| Compound | Symmetry | System | Functional | E$_{form}$ at the VBM (q = +1) [eV] | E$_{form}$ at the VBM (q = 0) [eV] | E$_{form}$ at the VBM (q = -1) [eV] |
|---|---|---|---|---|---|---|
| SnMgP$_{2}$ | I$\bar{4}$2d | O$_{\mathrm{P}}$, in the growth that favours it most | r²SCAN with HSE06 band edges | 2.00 | 2.70 | 3.92 |